Calculated properties

triclinic ordered Hf₀.₅Ti₀.₅O₂ (space group P1)
functional: DFT-r2SCAN
E_coh with spin-orbit coupling: 7.21 eV atom⁻¹

orthorhombic Rb₂KWO₃F₃ (space group Fmm2)
functional: DFT-r2SCAN
E_coh with spin-orbit coupling: 4.78 eV atom⁻¹

orthorhombic iridium sesquisulfide (space group Pbcn)
functional: DFT-r2SCAN
E_coh with spin-orbit coupling: 4.81 eV atom⁻¹
expt.: cohesive energy 5.06 eV per atom

cubic WFeSi (space group F-43m)
functional: DFT-r2SCAN
E_coh with spin-orbit coupling: 5.76 eV atom⁻¹

rhombohedral rubidium hexafluoroiridate(V) (space group R-3m)
functional: DFT-r2SCAN
E_coh with spin-orbit coupling: 3.72 eV atom⁻¹

tetragonal K₂OsO₂Cl₄ (space group I4/mmm)
functional: DFT-r2SCAN
E_coh with spin-orbit coupling: 3.73 eV atom⁻¹